Computed values

r2SCAN+rVV10 predicts that V<sub>3</sub>B<sub>2</sub>(100) (P4/mbm) grown on La<sub>4</sub>Ti<sub>3</sub>O<sub>12</sub>(01-12) (R-3) has a minimum distance across the interface d<sub>min</sub> of 1.88 angstrom and an interface dipole potential step ΔV of 2.13 eV.
r2SCAN+rVV10 predicts that SrMg(100) (Pm-3m) grown on strontium sulfide (100) (Fm-3m) has a minimum distance across the interface d<sub>min</sub> of 2.56 angstrom and an interface dipole potential step ΔV of 1.21 eV.
r2SCAN+rVV10 predicts that barium titanate (210) (P4mm) grown on magnesium silicide (111) (Fm-3m) has a minimum distance across the interface d<sub>min</sub> of 1.89 angstrom.
r2SCAN+rVV10 predicts that niobium ditelluride (20-1) (C2/m) grown on Ta<sub>5</sub>B<sub>6</sub>(010) (Cmmm) has a minimum distance across the interface d<sub>min</sub> of 2.21 angstrom.